Simulation summary

RaBeSiS4 (I-4); r2SCAN meta-GGA; calculated band gap 3.41 eV
orthorhombic beryllium silicon nitride (Pna21); RPBE; calculated band gap 5.23 eV
GaAlHf6N2 (Amm2), uniaxially strained by +1.6% along [001]; BEEF-vdW; calculated band gap 0.00 eV
PaLiBr6 (C2); HSE06 hybrid DFT; calculated band gap 3.28 eV